{"compound": "NiLaSi(001) surface", "space_group": "I41md", "system": "La-terminated, with Si beneath and, on the other side, Ni-terminated, with Si beneath", "method": "r²SCAN", "avg. surface energy γs [J m-2]": 1.43, "average of the principal surface stresses (mean of both faces, tension positive) [N/m]": 0.2}
{"compound": "AlGeSe3", "space_group": "P-31m", "method": "r²SCAN+rVV10", "Al RMS displacement per axis at 298 K [angstrom]": 0.111, "Ge RMS displacement per axis at 298 K [angstrom]": 0.101, "Se RMS displacement per axis at 298 K [angstrom]": 0.103}
{"compound": "Nb3Bi7O18", "space_group": "P1", "system": "interstitial niobium", "method": "HSE06", "trap level Et − Ev (5+/+) [eV]": 2.90, "trap depth Ec − Et (5+/+) [eV]": 0.35}
{"compound": "Ge2ON2", "space_group": "Cmc21", "system": "antisite nitrogen on the germanium sublattice", "method": "r²SCAN with HSE06 band edges", "number of unpaired electrons in the +1 charge state": 0.00, "number of unpaired electrons in the 0 charge state": 1, "number of unpaired electrons in the -1 charge state": 0.00, "number of unpaired electrons in the -2 charge state": 1}
{"compound": "amorphous Ta2O5", "system": "Mg on Ta's site", "method": "HSE06", "remark": "this method failed its lab check; a learned potential made the glass", "site-to-site standard deviation of the ε(-1/-2) transition level relative to the valence band maximum [eV]": 0.28, "site-to-site standard deviation of the ε(-2/-3) transition level relative to the valence band maximum [eV]": 0.14, "site-to-site standard deviation of the ε(-1/-3) transition level relative to the valence band maximum [eV]": 0.20}
{"compound": "GaAu3La4", "space_group": "Pmm2", "method": "r²SCAN", "plasma energy ħω_p [eV]": 3.14, "√⟨v_F²⟩ [×10⁵ m/s]": 3.53, "λ × ρ0 [×10⁻¹⁶ Ω m²]": 19.5, "min. plasma freq. [eV]": 2.14, "highest plasma frequency ωp in any direction [eV]": 3.91, "resistivity × MFP along the best axis [×10⁻¹⁶ Ω m²]": 12.7}
{"compound": "V2Gd5O12", "space_group": "C2", "method": "r²SCAN+U", "shear elastic modulus [GPa]": 70.5, "E-modulus [GPa]": 184, "Poisson coefficient": 0.30, "ρ [g/cm3]": 7.10, "bulk modulus B [GPa]": 153, "universal elastic anisotropy index": 0.16}
{"compound": "SnFe2LaO6", "space_group": "P1", "system": "absolute temperature 300 K", "method": "r²SCAN+U", "lattice heat conductivity [W m-1 K-1]": 4.4, "κL (isotopically pure) [W m-1 K-1]": 4.4, "lattice contribution to the thermal conductivity with 100 nm grains [W m-1 K-1]": 2.7, "lattice thermal diffusivity [mm²/s]": 1.6, "heat capacity at constant volume (Cv) [MJ/(m³ K)]": 2.68, "anharmonic phonon linewidth as a percentage of phonon frequency (weighted by heat capacity)": 2.6}
{"compound": "TiYNaO4", "space_group": "Pbcm", "method": "r²SCAN", "VB1–VB2 splitting [eV]": 0.04}
{"compound": "RuCr3Nb2", "space_group": "P63/mmc", "method": "r²SCAN", "average Bader charge of Nb [e]": 0.85, "average Bader charge of Cr [e]": -0.03, "average Bader charge of Ru [e]": -1.61}
{"compound": "HfSc3Rb3Se8", "space_group": "R-3m", "method": "r²SCAN+rVV10", "largest phonon frequency in the Brillouin zone [cm-1]": 295, "frequency of the uppermost LO branch as q → 0 [cm-1]": 295, "average phonon wavenumber [cm-1]": 138, "equivalent Debye temperature for the first phonon frequency moment [K]": 265, "widest phononic band gap [cm-1]": 0, "ZPE [meV per atom]": 25.7}
{"compound": "Sn2ZnO5", "space_group": "Cmcm", "method": "r²SCAN", "electron–LO-phonon coupling constant αe": 1.49, "stabilisation energy of the electron polaron [meV]": 84, "electron polaron effective mass [m0]": 0.33, "dimensionless Fröhlich hole–phonon coupling constant": 4.45, "hole polaron binding energy [meV]": 267, "mean energy of the longitudinal polar phonons [meV]": 55}
{"compound": "In3AgPd4Sr2", "space_group": "P-4m2", "method": "r²SCAN", "(ρλ)_max (worst transport axis) [×10⁻¹⁶ Ω m²]": 23.3}
{"compound": "BaCaPd2P2", "space_group": "P-3m1", "method": "r²SCAN", "plasma energy ħω_p [eV]": 4.80, "√⟨v_F²⟩ [×10⁵ m/s]": 5.64, "λ × ρ0 [×10⁻¹⁶ Ω m²]": 15.5, "min. plasma freq. [eV]": 1.33, "highest plasma frequency ωp in any direction [eV]": 5.80, "resistivity × MFP along the best axis [×10⁻¹⁶ Ω m²]": 11.5}
{"compound": "Au11PdCa", "space_group": "C2/m", "method": "r²SCAN", "ħω_p (intraband, unscreened) [eV]": 5.37, "smallest principal Drude plasma energy ħω_p [eV]": 4.27, "plasmonic quality factor −ε1/ε2 at 633 nm": 0.68, "solar absorptance of an opaque sample [%]": 33, "T_lum (film thickness 10 nm) [%]": 35, "width of the hyperbolic frequency range [eV]": 0.00}
{"compound": "layered double perovskite SnCuLa2O6", "method": "r²SCAN", "separation of the two highest valence bands in the VBM spin channel [eV]": 0.19}
{"compound": "C10H6Cd2Cl4CuN4O4", "space_group": "C2/c", "method": "r²SCAN+rVV10", "3d-projected electron count per Cu site in the occupied bands": 9.2, "band center ε_3d − E_VBM of occupied Cu states [eV]": -2.43, "4d-projected electron count per Cd site in the occupied bands": 10, "band center ε_4d − E_VBM of occupied Cd states [eV]": -7.14, "2p-projected electron count per C site in the occupied bands": 2.2, "band center ε_2p − E_VBM of occupied C states [eV]": -5.98}
{"compound": "BiAgFr2Cl6", "space_group": "Fm-3m", "method": "r²SCAN+rVV10", "electron density-of-states effective mass [m0]": 0.98, "300 K effective density of conduction-band states NC [cm^-3]": 2.4e+19, "splitting between the lowest and second-lowest conduction bands [eV]": 1.72, "hole effective mass [m0]": 0.47, "mdh* [m0]": 1.2, "effective density of states at the valence band edge at room temperature [cm^-3]": 3.3e+19}
{"compound": "Ca2Rb3Br7", "space_group": "I4/mmm", "method": "r²SCAN+rVV10", "zz component of the Ca electric-field-gradient tensor in its principal axis system [×10²¹ V/m²]": -0.47, "asymmetry parameter η of the Ca EFG tensor": 0.00, "absolute value of eQV_zz/h at the calcium nucleus [MHz]": 0.466, "position of the highest-frequency peak in the calcium NQR spectrum [MHz]": 0.100}
{"compound": "GaCuSc2O5", "space_group": "P3m1", "method": "RPA@r²SCAN", "ΔHf [eV per atom]": -2.50}
{"compound": "ZnBaOTe", "space_group": "P63mc", "system": "n-type carriers", "method": "r²SCAN + SOC", "maximum S²σ/τ at room temperature for abs(S) ≥ 100 μV/K [×10¹⁰ W/(m K² s)]": 15}
{"compound": "CdSr2O2Br2", "space_group": "C2/m", "method": "r²SCAN shifted to the HSE06 gap", "refractive index at 589 nm for light polarized at 54° to a": 1.90, "index of refraction for b-polarized light (589 nm)": 1.91, "RI at 589 nm (22° from the c axis)": 1.93}
{"compound": "SnHgCa", "space_group": "P63/mmc", "method": "SevenNet-0 (machine-learned potential)", "remark": "doubtful: it relaxed to a cell whose proportions differ from the given one's by over 8%", "mean atomic volume [Å³ per atom]": 26.9}
{"compound": "FeBr2·4H2O", "space_group": "P21/c", "method": "r²SCAN+U+rVV10", "Fe RMS displacement per axis at 0 K [angstrom]": 0.053, "O RMS displacement per axis at 0 K [angstrom]": 0.080, "H RMS displacement per axis at 0 K [angstrom]": 0.159, "Br RMS displacement per axis at 0 K [angstrom]": 0.054}